First-principles data

Ti2AuC (R-3m)
functional: DFT-r2SCAN
n(Ti 3d) per atom summed over filled states: 2.8
E_F-referenced center of mass of the occupied Ti 3d partial DOS: -2.34 eV
n(Au 5d) per atom summed over filled states: 9.6
E_F-referenced center of mass of the occupied Au 5d partial DOS: -4.59 eV
n(C 2p) per atom summed over filled states: 3.4
E_F-referenced center of mass of the occupied C 2p partial DOS: -3.42 eV

Ba2Au3GaSb4 (P-4m2, no. 115)
functional: r2SCAN+rVV10
n(Ga 4p) per atom summed over filled states: 2.1
n(Sb 5s) per atom summed over filled states: 1.7
E_F-referenced center of mass of the occupied Sb 5s partial DOS: -9.62 eV
n(Sb 5p) per atom summed over filled states: 3.8
E_F-referenced center of mass of the occupied Sb 5p partial DOS: -3.35 eV

Pb2Cu2Cl7 (C2/m, no. 12)
functional: r2SCAN+U+rVV10
n(Pb 6s) per atom summed over filled states: 2.0
barycentre of the filled part of the Pb 6s band referenced to the valence band edge E_v: -6.34 eV
n(Pb 6p) per atom summed over filled states: 1.2
n(Cu 3d) per atom summed over filled states: 9.6
barycentre of the filled part of the Cu 3d band referenced to the valence band edge E_v: -2.11 eV
n(Cl 3p) per atom summed over filled states: 5.5

YAs3O9 (Cc, no. 9)
functional: DFT-r2SCAN
n(Y 4d) per atom summed over filled states: 1.1
barycentre of the filled part of the Y 4d band referenced to the valence band edge E_v: -2.60 eV
n(As 4s) per atom summed over filled states: 0.5
barycentre of the filled part of the As 4s band referenced to the valence band edge E_v: -8.52 eV
n(As 4p) per atom summed over filled states: 1.2
barycentre of the filled part of the As 4p band referenced to the valence band edge E_v: -4.59 eV

KScSn2Br8 (P2/m)
functional: r2SCAN+rVV10
n(Br 4p) per atom summed over filled states: 5.4
barycentre of the filled part of the Br 4p band referenced to the valence band edge E_v: -2.23 eV

KAg5Cl6 (C2/m, no. 12)
functional: DFT-r2SCAN
n(K 3p) per atom summed over filled states: 6.0
barycentre of the filled part of the K 3p band referenced to the valence band edge E_v: -12.55 eV
n(Ag 4d) per atom summed over filled states: 9.9
barycentre of the filled part of the Ag 4d band referenced to the valence band edge E_v: -1.96 eV
n(Cl 3p) per atom summed over filled states: 5.6
barycentre of the filled part of the Cl 3p band referenced to the valence band edge E_v: -2.99 eV

Rb3NaAu2As2 (Pm)
functional: r2SCAN+rVV10
n(Rb 4p) per atom summed over filled states: 6.0
barycentre of the filled part of the Rb 4p band referenced to the valence band edge E_v: -11.98 eV
n(Au 5d) per atom summed over filled states: 9.7
barycentre of the filled part of the Au 5d band referenced to the valence band edge E_v: -3.80 eV
n(As 4s) per atom summed over filled states: 1.8
barycentre of the filled part of the As 4s band referenced to the valence band edge E_v: -9.89 eV

LaHfSn (P4/nmm, no. 129)
functional: DFT-r2SCAN
n(Sn 5s) per atom summed over filled states: 1.3
E_F-referenced center of mass of the occupied Sn 5s partial DOS: -7.43 eV
n(Sn 5p) per atom summed over filled states: 3.1
E_F-referenced center of mass of the occupied Sn 5p partial DOS: -2.05 eV

Cs2S2O8 (P21/c)
functional: DFT-r2SCAN
n(Cs 5p) per atom summed over filled states: 6.0
barycentre of the filled part of the Cs 5p band referenced to the valence band edge E_v: -5.44 eV
n(S 3p) per atom summed over filled states: 1.3
barycentre of the filled part of the S 3p band referenced to the valence band edge E_v: -5.75 eV
n(O 2p) per atom summed over filled states: 4.7
barycentre of the filled part of the O 2p band referenced to the valence band edge E_v: -2.78 eV

C16H16N2O2S (P-1, no. 2)
functional: r2SCAN+rVV10
n(C 2p) per atom summed over filled states: 2.7
barycentre of the filled part of the C 2p band referenced to the valence band edge E_v: -5.12 eV
n(H 1s) per atom summed over filled states: 0.7
barycentre of the filled part of the H 1s band referenced to the valence band edge E_v: -5.88 eV
n(O 2p) per atom summed over filled states: 4.4
barycentre of the filled part of the O 2p band referenced to the valence band edge E_v: -4.29 eV

HfNi4Cu (F-43m, no. 216)
functional: DFT-r2SCAN
n(Hf 5d) per atom summed over filled states: 3.3
E_F-referenced center of mass of the occupied Hf 5d partial DOS: -2.94 eV
n(Ni 3d) per atom summed over filled states: 8.8
E_F-referenced center of mass of the occupied Ni 3d partial DOS: -2.09 eV
n(Cu 3d) per atom summed over filled states: 9.7
E_F-referenced center of mass of the occupied Cu 3d partial DOS: -2.87 eV

SrPd4Sn2 (I4/mcm, no. 140)
functional: DFT-r2SCAN
n(Pd 4d) per atom summed over filled states: 9.4
E_F-referenced center of mass of the occupied Pd 4d partial DOS: -3.01 eV
n(Sn 5s) per atom summed over filled states: 1.4
E_F-referenced center of mass of the occupied Sn 5s partial DOS: -7.81 eV
n(Sn 5p) per atom summed over filled states: 2.8
E_F-referenced center of mass of the occupied Sn 5p partial DOS: -3.22 eV

Cu2ZnTe3 (Cc, no. 9)
functional: r2SCAN+rVV10
n(Cu 3d) per atom summed over filled states: 9.7
E_F-referenced center of mass of the occupied Cu 3d partial DOS: -2.64 eV
n(Zn 3d) per atom summed over filled states: 10
E_F-referenced center of mass of the occupied Zn 3d partial DOS: -6.95 eV
n(Te 5s) per atom summed over filled states: 1.8
E_F-referenced center of mass of the occupied Te 5s partial DOS: -11.25 eV

Ba2In3Ga (Cm, no. 8)
functional: DFT-r2SCAN
n(Ga 4s) per atom summed over filled states: 1.3
E_F-referenced center of mass of the occupied Ga 4s partial DOS: -6.22 eV
n(Ga 4p) per atom summed over filled states: 2.5
E_F-referenced center of mass of the occupied Ga 4p partial DOS: -2.35 eV

La3Ni2Ga3 (P-62m, no. 189)
functional: DFT-r2SCAN
n(Ga 4s) per atom summed over filled states: 1.2
E_F-referenced center of mass of the occupied Ga 4s partial DOS: -5.99 eV
n(Ga 4p) per atom summed over filled states: 2.0
E_F-referenced center of mass of the occupied Ga 4p partial DOS: -1.96 eV

C13H13NO3S (P21, no. 4)
functional: r2SCAN+rVV10
n(N 2p) per atom summed over filled states: 3.8
barycentre of the filled part of the N 2p band referenced to the valence band edge E_v: -4.45 eV
n(S 3p) per atom summed over filled states: 1.5
barycentre of the filled part of the S 3p band referenced to the valence band edge E_v: -7.27 eV

AgZn2AlO4 (I-42m, no. 121)
functional: DFT-r2SCAN
n(O 2p) per atom summed over filled states: 5.3
barycentre of the filled part of the O 2p band referenced to the valence band edge E_v: -3.63 eV

V5PdPt4 (P4/mmm, no. 123)
functional: DFT-r2SCAN
n(V 3d) per atom summed over filled states: 3.9
E_F-referenced center of mass of the occupied V 3d partial DOS: -1.84 eV
n(Pd 4d) per atom summed over filled states: 9.2
E_F-referenced center of mass of the occupied Pd 4d partial DOS: -3.86 eV
n(Pt 5d) per atom summed over filled states: 8.8
E_F-referenced center of mass of the occupied Pt 5d partial DOS: -4.40 eV

VNi9Zn2 (P4/mmm, no. 123)
functional: DFT-r2SCAN
n(V 3d) per atom summed over filled states: 4.0
E_F-referenced center of mass of the occupied V 3d partial DOS: -2.76 eV
n(Ni 3d) per atom summed over filled states: 8.9
E_F-referenced center of mass of the occupied Ni 3d partial DOS: -2.03 eV
n(Zn 3d) per atom summed over filled states: 10
E_F-referenced center of mass of the occupied Zn 3d partial DOS: -7.24 eV

BaPt4In (F-43m, no. 216)
functional: DFT-r2SCAN
n(Ba 5p) per atom summed over filled states: 5.9
E_F-referenced center of mass of the occupied Ba 5p partial DOS: -12.63 eV
n(Pt 5d) per atom summed over filled states: 9.1
E_F-referenced center of mass of the occupied Pt 5d partial DOS: -2.82 eV
n(In 5s) per atom summed over filled states: 1.6
E_F-referenced center of mass of the occupied In 5s partial DOS: -4.52 eV

LaZnGe (P-6m2, no. 187)
functional: DFT-r2SCAN
n(Ge 4s) per atom summed over filled states: 1.5
E_F-referenced center of mass of the occupied Ge 4s partial DOS: -8.65 eV
n(Ge 4p) per atom summed over filled states: 3.5
E_F-referenced center of mass of the occupied Ge 4p partial DOS: -2.32 eV